First-principles data

Crystal; Space group; Theory; Result
Pb3(IO3)2Cl4; C2/c; DFT-r2SCAN; "rms vibrational amplitude of lead along a single axis at T = 0 K 0.042 Å; rms vibrational amplitude of iodine along a single axis at T = 0 K 0.038 Å; rms vibrational amplitude of chlorine along a single axis at T = 0 K 0.064 Å; rms vibrational amplitude of oxygen along a single axis at T = 0 K 0.069 Å"
Li4As2O7; P-1; DFT-r2SCAN; "rms vibrational amplitude of lithium along a single axis at T = 0 K 0.081 Å; rms vibrational amplitude of arsenic along a single axis at T = 0 K 0.037 Å; rms vibrational amplitude of oxygen along a single axis at T = 0 K 0.060 Å"
BaGeB2O6; R-3; DFT-r2SCAN; "rms vibrational amplitude of barium along a single axis at T = 0 K 0.038 Å; rms vibrational amplitude of germanium along a single axis at T = 0 K 0.034 Å; rms vibrational amplitude of boron along a single axis at T = 0 K 0.051 Å; rms vibrational amplitude of oxygen along a single axis at T = 0 K 0.056 Å"
h-MnYO3; P63cm; r²SCAN+U; "rms vibrational amplitude of yttrium along a single axis at T = 0 K 0.034 Å; rms vibrational amplitude of manganese along a single axis at T = 0 K 0.040 Å; rms vibrational amplitude of oxygen along a single axis at T = 0 K 0.053 Å"